compound	symmetry	functional	unit cell volume (Z = 2) [Å³]
CaSc2Si2O8	P-3c1	PET-OMat-S (machine-learned potential)	387.4